[HSEsol] BaSrHg2O4 (barium strontium mercury oxide) (space group R3m): total spin moment = 0.00 μB per formula unit
[r²SCAN] Cu2SiTeS2 (space group Cmc2_1): net moment = 0.00 μB per formula unit